Simulation summary

At the rVV10 level, Al2Se5 [#12] (-3% uniaxial strain parallel to [010]) shows a lowest optical phonon at the zone centre (negative if imaginary) of 41.68 cm⁻¹.
According to r²SCAN, calcium scandium oxide [#11] has a lowest optical phonon at the zone centre (negative if imaginary) of 95.26 cm⁻¹, a mean electronic relative permittivity of 3.864 and a long-wavelength refractive index (mean over directions) of 1.966.
At the PET-OMat-S (machine-learned potential) level, dicobalt nitride [#58] shows a lowest optical phonon at the zone centre (negative if imaginary) of 114.5 cm⁻¹.
According to PET-MAD-S 1.6 (machine-learned potential), NaGaAs [#12] has a lowest optical phonon at the zone centre (negative if imaginary) of 84.06 cm⁻¹.
At the SevenNet-0 (machine-learned potential) level, Ag2In5 [#12] (remark: doubtful: it relaxed to a cell whose proportions differ from the given one's by over 8%) shows a lowest optical phonon at the zone centre (negative if imaginary) of 11.00 cm⁻¹.
At the GGA-PBEsol level, ordered MgS0.2Te0.8 [#160] shows a lowest optical phonon at the zone centre (negative if imaginary) of 25.24 cm⁻¹, a mean lattice thermal conductivity at 300 K of 4.977 W/(m K), a lattice thermal conductivity across the c axis at 300 K of 5.501 W/(m K) and a mean lattice thermal conductivity at 300 K with a single isotope of each element of 5.100 W/(m K).
According to MACE-MPA-0 (machine-learned potential), Ba2TiOS3 [#71] has a lowest optical phonon at the zone centre (negative if imaginary) of -387.2 cm⁻¹.
At the r²SCAN level, titanium disulphide [#61] shows a lowest optical phonon at the zone centre (negative if imaginary) of 81.41 cm⁻¹.